Calculated properties

Crystal & Symmetry & Theory & Remark & Result \\
\hline
Rh₂MoO₆ & P4₂/mnm, tetragonal & HSE06+SOC & - & thermoelectric power of the undoped crystal at 600 K with density-of-states scattering -524 μV/K; thermoelectric power of the undoped crystal at 900 K with density-of-states scattering -350 μV/K \\
Li2BaCd2Ge2 & R-3m & HSE06+SOC & - & thermoelectric power of the undoped crystal at 300 K with density-of-states scattering -23 μV/K; thermoelectric power of the undoped crystal at 900 K with density-of-states scattering -16 μV/K \\
WGe2 & Pnma & HSE06+SOC & - & thermoelectric power of the undoped crystal at 300 K with density-of-states scattering -13 μV/K; thermoelectric power of the undoped crystal at 600 K with density-of-states scattering -24 μV/K; thermoelectric power of the undoped crystal at 900 K with density-of-states scattering -33 μV/K \\
Th₂N₂Te & I4/mmm, tetragonal & r2SCAN+SOC & - & thermoelectric power of the undoped crystal at 900 K with density-of-states scattering 936 μV/K \\
Rb₂Hg₂PdCl₈ & C2/m, monoclinic & r2SCAN+SOC & The holes are so heavy that they may hop rather than move in bands, which the calculation assumes & thermoelectric power of the undoped crystal at 900 K with density-of-states scattering -1131 μV/K \\
Nb₂O₃ & C2/c, monoclinic & r2SCAN+SOC & The undoped crystal's own electrons and holes change the coefficient by 10 μV/K or more up to 10²¹ per cm³ at 300 K, up to 10²¹ at 600 K and up to 10²¹ at 900 K, and the second set's often at heavier doping and lower temperature too. Those values, of which some even have their sign reversed, hang on the overlap, and on giving electrons and holes the same relaxation time. r2SCAN can close a real gap. HSE06 gives these bands no gap & thermoelectric power of the undoped crystal at 300 K with density-of-states scattering -9 μV/K; thermoelectric power of the undoped crystal at 600 K with density-of-states scattering -27 μV/K; thermoelectric power of the undoped crystal at 900 K with density-of-states scattering -40 μV/K \\
Ag₃AsS₄ & Pmn2₁, orthorhombic & r2SCAN+SOC & The undoped crystal's own electrons and holes change the coefficient by 10 μV/K or more up to 10¹⁹ per cm³ at 900 K, and the second set's often at heavier doping and lower temperature too. Those values hang on the gap, and on giving electrons and holes the same relaxation time. r2SCAN usually makes a gap too narrow. HSE06 gives these bands a gap of 1.56 eV & thermoelectric power of the undoped crystal at 600 K with density-of-states scattering -676 μV/K; thermoelectric power of the undoped crystal at 900 K with density-of-states scattering -435 μV/K \\
RhAsSe & P2₁3, cubic & r2SCAN+SOC & The undoped crystal's own electrons and holes change the coefficient by 10 μV/K or more up to 10¹⁸ per cm³ at 900 K, and the second set's often at heavier doping and lower temperature too. Those values hang on the gap, and on giving electrons and holes the same relaxation time. r2SCAN usually makes a gap too narrow. HSE06 gives these bands a gap of 1.47 eV & thermoelectric power of the undoped crystal at 600 K with density-of-states scattering 460 μV/K; thermoelectric power of the undoped crystal at 900 K with density-of-states scattering 341 μV/K \\
Ag₂HgI₄ & I-4, tetragonal & r2SCAN+SOC & - & thermoelectric power of the undoped crystal at 900 K with density-of-states scattering -716 μV/K \\
ordered GeSe₀.₇₅S₀.₂₅ & P-1, triclinic & r2SCAN+SOC & The undoped crystal's own electrons and holes change the coefficient by 10 μV/K or more up to 10¹⁸ per cm³ at 900 K, and the second set's often at heavier doping and lower temperature too. Those values hang on the gap, and on giving electrons and holes the same relaxation time. r2SCAN usually makes a gap too narrow. HSE06 gives these bands a gap of 1.43 eV & thermoelectric power of the undoped crystal at 600 K with density-of-states scattering -691 μV/K; thermoelectric power of the undoped crystal at 900 K with density-of-states scattering -431 μV/K \\
LaInSe₂ & Amm2, orthorhombic & r2SCAN+SOC & The undoped crystal's own electrons and holes change the coefficient by 10 μV/K or more up to 10¹⁸ per cm³ at 300 K, up to 10¹⁹ at 600 K and up to 10²⁰ at 900 K, and the second set's often at heavier doping and lower temperature too. Those values hang on the gap, and on giving electrons and holes the same relaxation time. r2SCAN usually makes a gap too narrow. HSE06 gives these bands a gap of 0.32 eV & thermoelectric power of the undoped crystal at 300 K with density-of-states scattering 308 μV/K; thermoelectric power of the undoped crystal at 600 K with density-of-states scattering 188 μV/K; thermoelectric power of the undoped crystal at 900 K with density-of-states scattering 143 μV/K \\
ZrSe₃ & P2₁/m, monoclinic & HSE06+SOC & - & thermoelectric power of the undoped crystal at 600 K with density-of-states scattering -209 μV/K; thermoelectric power of the undoped crystal at 900 K with density-of-states scattering -206 μV/K \\